{"formula": "Mn3Cr2Si3O12", "sg": "Ia-3d", "xc": "r2SCAN+U", "modulus of rigidity [GPa]": 78, "Young modulus [GPa]": 204}
{"formula": "LiLuSn", "sg": "P6_3mc, No. 186", "xc": "r2SCAN meta-GGA", "modulus of rigidity [GPa]": 49.7, "Young modulus [GPa]": 117}
{"formula": "NbAuAl", "sg": "P-6m2", "xc": "r2SCAN meta-GGA", "modulus of rigidity [GPa]": 69.5, "Young modulus [GPa]": 183}
{"formula": "ScPt2Sn", "sg": "P6_3/mmc, No. 194", "xc": "r2SCAN meta-GGA", "modulus of rigidity [GPa]": 52.6, "Young modulus [GPa]": 142}
{"formula": "TlZrTe2", "sg": "P63/mmc", "xc": "r2SCAN meta-GGA", "modulus of rigidity [GPa]": 17, "Young modulus [GPa]": 44}
{"formula": "cubic Laves phase HoIr2", "xc": "DFT (PBE)", "modulus of rigidity [GPa]": 90, "Young modulus [GPa]": 235}
{"formula": "Cs2Se3", "sg": "Cmc2_1, No. 36", "xc": "r2SCAN+rVV10", "modulus of rigidity [GPa]": 8, "Young modulus [GPa]": 19}
{"formula": "RbTlPbS2", "sg": "P2_1/m, No. 11", "xc": "r2SCAN+rVV10", "modulus of rigidity [GPa]": 13, "Young modulus [GPa]": 33}
{"formula": "TlHgF2", "sg": "I4/mmm, No. 139", "xc": "r2SCAN+rVV10", "modulus of rigidity [GPa]": 14, "Young modulus [GPa]": 35}
{"formula": "BaB2O3F2", "sg": "P321, No. 150", "xc": "r2SCAN meta-GGA", "modulus of rigidity [GPa]": 65, "Young modulus [GPa]": 159}
{"formula": "LiIrB", "sg": "P6_3/mmc, No. 194", "xc": "r2SCAN meta-GGA", "modulus of rigidity [GPa]": 29, "Young modulus [GPa]": 80}
{"formula": "NiPdSi", "sg": "P-62m, No. 189", "xc": "r2SCAN meta-GGA", "modulus of rigidity [GPa]": 69.7, "Young modulus [GPa]": 188}
{"formula": "CsMnAu4Ga3", "sg": "P1, No. 1", "xc": "r2SCAN meta-GGA", "modulus of rigidity [GPa]": 17, "Young modulus [GPa]": 46}
{"formula": "MgNi3B2", "sg": "P6_222, No. 180", "xc": "DFT (PBE)", "modulus of rigidity [GPa]": 86.6, "Young modulus [GPa]": 226}
{"formula": "TlAlCrF7", "sg": "Pc, No. 7", "xc": "r2SCAN+rVV10", "modulus of rigidity [GPa]": 36, "Young modulus [GPa]": 87}
{"formula": "GdVB4", "sg": "P6/mmm, No. 191", "xc": "r2SCAN meta-GGA", "modulus of rigidity [GPa]": 211, "Young modulus [GPa]": 477}
{"formula": "β-SO3", "sg": "P2_1/c, No. 14", "xc": "r2SCAN+rVV10", "modulus of rigidity [GPa]": 7.9, "Young modulus [GPa]": 19.8}
{"formula": "CaNi2Zn3", "sg": "P6/mmm, No. 191", "case": "no spin", "xc": "r2SCAN meta-GGA", "modulus of rigidity [GPa]": 41, "Young modulus [GPa]": 108}
{"formula": "BaMn2AcO6", "sg": "Fm-3m", "xc": "r2SCAN+U", "modulus of rigidity [GPa]": 104, "Young modulus [GPa]": 260}
{"formula": "Li2CaSnS4", "sg": "I-42m, No. 121", "xc": "r2SCAN meta-GGA", "modulus of rigidity [GPa]": 14.4, "Young modulus [GPa]": 38}
{"formula": "La2Mo5N9", "sg": "P4/mmm, No. 123", "xc": "r2SCAN meta-GGA", "modulus of rigidity [GPa]": 128, "Young modulus [GPa]": 327}
{"formula": "Lu3Pt2CuIn3", "sg": "P-62m, No. 189", "xc": "r2SCAN meta-GGA", "modulus of rigidity [GPa]": 48, "Young modulus [GPa]": 125}
{"formula": "Cu2HfO4", "sg": "I4_1/a, No. 88", "xc": "r2SCAN meta-GGA", "modulus of rigidity [GPa]": 87, "Young modulus [GPa]": 230}
{"formula": "Zr6Co2Cu", "sg": "I4/mcm", "xc": "r2SCAN meta-GGA", "modulus of rigidity [GPa]": 21, "Young modulus [GPa]": 59}